## TlGaTe2 (I4/mcm)
revPBE results
unit-cell volume (16 atoms): 548.5 Å³

## Pb2OS (P-4m2)
rev-vdW-DF2 results
unit-cell volume (4 atoms): 90.93 Å³
volume per atom: 22.73 Å³

## Ga$_2$NP (R3m)
GGA-PBEsol results
unit-cell volume (hexagonal axes): 186.6 Å³
number of atoms in the cell: 12

## InAl$_3$P$_3$Bi (P3m1)
PET-MAD-S 1.6 (machine-learned potential) results
unit-cell volume: 195.2 Å³
number of formula units Z: 1